Q: What does HSE06+D3 give for C$_4$H$_9$PO$_4$Se (Pc)?
A: The unit-cell volume (38 atoms) is 429.8 Å³ and the volume per atom is 11.31 Å³.

Q: What does r2SCAN meta-GGA give for Ta$_6$O (C2/m)?
A: The cell volume is 228.1 Å³ and the number of atoms in the cell is 14.